First-principles data

r2SCAN gives Mn8Al9Si7 (manganese aluminum silicide) in P4mm a cell volume (24 atoms) of 289.4 Å³.
PET-OMat-S (machine-learned potential) gives intermetallic Cr3Au in Pm-3n a unit cell volume (8 atoms) of 114.2 Å³.
HSE06 gives FrBiBr6 (francium bismuth bromide) in R-3 a cell volume V (hexagonal axes) of 976.1 Å³ and a number of atoms in the cell of 24.
PBEsol predicts that intermetallic Zr3TaCr8 in R3m has a unit cell volume (hexagonal axes) of 514.8 Å³ and a number of formula units Z of 3.
MACE-MPA-0 (machine-learned potential) gives intermetallic RuIrNi2Al4 in Pmm2 a conventional cell volume (Z = 1) of 103.1 Å³.
LDA gives Ba2CaPbSe4 (barium calcium lead selenide) in P2/m a conventional cell volume of 240.4 Å³ and a number of formula units Z of 1.
PBEsol predicts that Fe2Co2Al7 in C2/m has a unit-cell volume (22 atoms) of 283.7 Å³.
PBEsol predicts that intermetallic VPt2 in Cmcm has a volume of the conventional unit cell (Z = 4) of 170.7 Å³.
r²SCAN+SOC predicts that Sn3CGe2 in P3m1 has a unit-cell volume (6 atoms) of 146.2 Å³.
mBEEF predicts that Ti2PdN (titanium palladium nitride) in P63/mmc has a unit-cell volume (8 atoms) of 100.3 Å³.
r2SCAN predicts that intermetallic NbW2Mo3 in Amm2 has a volume of the unit cell of 192.8 Å³ and a number of formula units Z of 2.
revTPSS gives rock-salt barium sulfide in Fm-3m a unit cell volume (8 atoms) of 263.9 Å³.
PBE predicts that Mo4Rh3B4 (molybdenum rhodium boride) in Fmmm has a conventional cell volume of 534.2 Å³, a number of atoms in the cell of 44 and a volume per atom of 12.14 Å³.
r2SCAN predicts that intermetallic Ra8Hg4Sn3Bi in Pmm2 has a unit cell volume of 686.2 Å³, a number of formula units Z of 1 and a volume per atom of 42.89 Å³.
r²SCAN+D3(BJ) predicts that K2InH5 (potassium indium hydride) in P4/mmm has a cell volume V of 138.1 Å³ and a number of atoms in the cell of 8.
PET-OMat-S (machine-learned potential) predicts that Ni8BC3 in P422 has a volume of the unit cell of 104.6 Å³ and a number of formula units Z of 1.